Calculated properties

rhombohedral Sc<sub>2</sub>SbTe (R-3m, no. 166), neutral Sb-site vacancy, 28-atom host supercell | DFT-r2SCAN | average outward relaxation of the first-neighbor shell around the defect: 0.061 Å | maximum displacement of a host atom from its unrelaxed position: 0.068 Å
GeSi3 (Cmcm), neutral Ge vacancy, under +2.4% of biaxial strain in the (010) plane, 32-atom cell | DFT-PBEsol | average outward relaxation of the first-neighbor shell around the defect: -0.151 Å | maximum displacement of a host atom from its unrelaxed position: 0.197 Å
trigonal Nb<sub>2</sub>TiSiC<sub>4</sub> (P3m1, no. 156), neutral Nb-site vacancy (site 1 of 2), 32-atom host supercell | DFT-r2SCAN | average outward relaxation of the first-neighbor shell around the defect: 0.086 Å | maximum displacement of a host atom from its unrelaxed position: 0.221 Å
tetragonal NbWMo<sub>2</sub>Si<sub>8</sub> (P4/mmm, no. 123), neutral Nb-site vacancy, 48-atom host supercell | DFT-r2SCAN | average outward relaxation of the first-neighbor shell around the defect: -0.036 Å | maximum displacement of a host atom from its unrelaxed position: 0.060 Å